Calculated properties

MgTl2O2 (R-3m)
functional: r²SCAN+D3(BJ)
conventional cell volume (hexagonal axes): 249.3 Å³
number of formula units Z: 3
volume per atom: 16.62 Å³

tetragonal Ge2 Ni2 Sr1 (I4/mmm, No. 139)
functional: PET-OMat-S (machine-learned potential)
conventional cell volume (10 atoms): 180.9 Å³

Re3Ga (I4/mmm)
functional: DFT-r2SCAN
volume of the conventional unit cell: 116.4 Å³
number of atoms in the cell: 8

monoclinic Ba2 Ge1 O6 Sn1 (P21, No. 4)
functional: DFT-HSE06
volume of the unit cell: 356.6 Å³
number of formula units Z: 2

tetragonal Al2 Ca1 Ga1 Zn1 (I4mm, No. 107)
functional: DFT-r2SCAN
unit cell volume (10 atoms): 191.6 Å³

orthorhombic B1 H2 N1 (Pmma, No. 51)
functional: r²SCAN+rVV10
cell volume (8 atoms): 68.64 Å³

tetragonal Ba1 F4 Sn1 (P4/nmm, No. 129)
functional: PET-MAD-S 1.6+D3(BJ) (machine-learned potential)
cell volume: 201.5 Å³
number of formula units Z: 2

trigonal Re1 S2 Se2 Sn1 (P3m1, No. 156)
functional: r²SCAN+D3(BJ)
conventional cell volume: 129.3 Å³
number of atoms in the cell: 6
volume per atom: 21.55 Å³

hexagonal Al9 Ba1 Ru2 (P6/mmm, No. 191)
functional: DFT-r2SCAN
cell volume (Z = 1): 231.8 Å³
volume per atom: 19.32 Å³

rhombohedral As1 B3 In1 N3 (R3m, No. 160)
functional: r²SCAN+rVV10
unit cell volume (hexagonal axes, Z = 3): 243.0 Å³
volume per atom: 10.12 Å³

LuInCr2O8 (P-3m1)
functional: DFT-PBEsol
cell volume V: 200.4 Å³
number of atoms in the cell: 12
volume per atom: 16.70 Å³

monoclinic As2 Ca1 (P21/m, No. 11)
functional: DFT-PBEsol
unit-cell volume: 131.9 Å³
number of atoms in the cell: 6

orthorhombic Br4 K1 Pb1 Rb1 (Imma, No. 74)
functional: DFT-r2SCAN
cell volume: 1217 Å³
number of atoms in the cell: 28

rhombohedral Li1 O7 V6 (R-3, No. 148)
functional: DFT-r2SCAN
cell volume (hexagonal axes, 42 atoms): 399.0 Å³

rhombohedral Bi1 In1 S2 (R-3m, No. 166)
functional: MACE-MPA-0 (machine-learned potential)
cell volume (hexagonal axes): 312.5 Å³
number of atoms in the cell: 12

trigonal Br6 Dy1 K1 Mg1 (P-31c, No. 163)
functional: r²SCAN+rVV10
unit-cell volume: 597.1 Å³
number of formula units Z: 2

MgNi3CoO8 (P-1)
functional: r²SCAN+U
cell volume V (13 atoms): 131.4 Å³

orthorhombic Ag6 Au6 Sr1 (Immm, No. 71)
functional: DFT-r2SCAN
unit cell volume: 504.4 Å³
number of atoms in the cell: 26
volume per atom: 19.40 Å³

IrBi4 (R-3m)
functional: r²SCAN+rVV10
unit cell volume (hexagonal axes, Z = 27): 4292 Å³

tetragonal Ca2 Ni3 Si4 Zn1 (P-4m2, No. 115)
functional: DFT-r2SCAN
volume of the conventional unit cell: 154.4 Å³
number of atoms in the cell: 10
volume per atom: 15.44 Å³

trigonal B1 Ir1 Pt1 Tm1 (P3212, No. 153)
functional: DFT-PBE
cell volume (Z = 3): 189.7 Å³

AlN (P63/mmc)
functional: revTPSS
conventional cell volume: 34.06 Å³
number of atoms in the cell: 4
volume per atom: 8.516 Å³

tetragonal Fe1 K1 O2 (I-42d, No. 122)
functional: DFT-r2SCAN
conventional cell volume: 249.1 Å³
number of formula units Z: 4

InGaTe2 (I4/mcm)
functional: DFT (LDA)
unit cell volume: 450.3 Å³
number of formula units Z: 4
volume per atom: 28.14 Å³